Calculated properties

## cubic SrSnO3 (#221)
MPB, on r²SCAN with the gap of HSE06 results
smallest centre-to-centre separation of a waveguide pair at λ = 450 nm: 914 nm